Task: estimate the GGA-PBEsol result for tetragonal SiSe2 (No. 122).
Answer: volume of the conventional unit cell (Z = 4) 304.8 Å³

Task: estimate the PET-OMat-S (machine-learned potential) result for rhombohedral InGa3Al4As8 (No. 160).
Answer: volume of the conventional unit cell (hexagonal axes, 48 atoms) 1169 Å³

Q: What does HISS give for triclinic Be2Zn3CdTe6 (No. 1)?
A: The volume of the conventional unit cell is 325.7 Å³, the number of formula units Z is 1 and the volume per atom is 27.14 Å³.

Task: estimate the LAK result for tetragonal Rb2PbBr2I2 (No. 139).
Answer: volume of the conventional unit cell 648.8 Å³, number of atoms in the cell 14 and volume per atom 46.34 Å³